[r2SCAN+SOC] La4SnSbTe2 (P2/m): unit-cell volume (Z = 1) = 281.4 Å³, volume per atom = 35.18 Å³
[HSE06] MgNa₄Ge₂Se₆ (#5): unit-cell volume (26 atoms) = 635.7 Å³, volume per atom = 24.45 Å³
[MACE-MPA-0 (machine-learned potential)] In₂CO (#123): unit-cell volume (Z = 1) = 54.78 Å³
[LDA] NiSc₆Te₂ (#189): unit-cell volume (Z = 1) = 181.8 Å³
[r2SCAN+D3(BJ)] InSeBr (#156): unit-cell volume = 85.00 Å³, number of formula units Z = 1
[r²SCAN] V₂NiS₄ (#227): unit-cell volume = 934.1 Å³, number of atoms in the cell = 56
[PET-OMat-S (machine-learned potential)] Fe₄NbHf₅ (#123): unit-cell volume (10 atoms) = 163.6 Å³
[PBEsol] Ga₄In₃AlAs₈ (#160): unit-cell volume (hexagonal axes) = 1189 Å³, number of formula units Z = 3
[r²SCAN] TiSiO₄ (#65): unit-cell volume = 109.4 Å³, number of formula units Z = 2
[r²SCAN] In₁₅PtIr₃₂B₃₂ (#12): unit-cell volume (160 atoms) = 2010 Å³
[r2SCAN+rVV10] ZrHg₃S₂Cl₆ (#14): unit-cell volume (24 atoms) = 621.6 Å³
[SevenNet-0 (machine-learned potential)] Ag₂ZrLaSb₂ (#164): unit-cell volume (Z = 1) = 145.2 Å³
[LDA] SnO₂ (#137): unit-cell volume (6 atoms) = 67.42 Å³
[vdW-DF2] OsF₆ (#148): unit-cell volume (hexagonal axes, 21 atoms) = 271.3 Å³
[r2SCAN+rVV10] HfBCl (R3m): unit-cell volume (hexagonal axes, 18 atoms) = 270.7 Å³
[PBEsol] Cr₂WTa (#225): unit-cell volume = 221.9 Å³, number of atoms in the cell = 16
[r2SCAN+rVV10] In2MoN4 (Fd-3m): unit-cell volume (Z = 8) = 711.8 Å³, volume per atom = 12.71 Å³
[r²SCAN] TaO₃ (#221): unit-cell volume (Z = 1) = 60.56 Å³
[r²SCAN] Ti3AlB (Pm-3m): unit-cell volume (Z = 1) = 77.12 Å³
[r²SCAN] InCuNiNb (#216): unit-cell volume (Z = 4) = 237.8 Å³, volume per atom = 14.86 Å³
[r²SCAN] InAuNb (#194): unit-cell volume (6 atoms) = 112.5 Å³
[SevenNet-0 (machine-learned potential)] CsCl-type CdSr: unit-cell volume (Z = 1) = 68.05 Å³
[r²SCAN] GaIn₃Te₄ (#47): unit-cell volume = 233.3 Å³, number of formula units Z = 1
[r2SCAN+U] Mn₃LiO₃F (#38): unit-cell volume (Z = 2) = 205.6 Å³, volume per atom = 12.85 Å³
[PBE] In₄SbBi₃ (#99): unit-cell volume = 245.1 Å³, number of formula units Z = 1
[MACE-MPA-0 (machine-learned potential)] Zn₄CdAu₂Ir (#166): unit-cell volume (hexagonal axes) = 383.3 Å³, number of formula units Z = 3
[PET-OMat-S (machine-learned potential)] TaRhGe (F-43m): unit-cell volume = 213.6 Å³, number of formula units Z = 4
[PBE+D3(BJ)] As3P (R-3m): unit-cell volume (hexagonal axes, Z = 6) = 476.7 Å³
[r2SCAN+U] Fe₅Li₃O₈ (#12): unit-cell volume (32 atoms) = 302.7 Å³
[r²SCAN] Nb₂HfScC₄ (#160): unit-cell volume (hexagonal axes) = 284.4 Å³, number of atoms in the cell = 24
[r2SCAN+U+rVV10] MnAgCl₄ (#14): unit-cell volume = 268.1 Å³, number of atoms in the cell = 12
[r²SCAN] LiNbTe2 (P63/mmc): unit-cell volume = 183.7 Å³, number of atoms in the cell = 8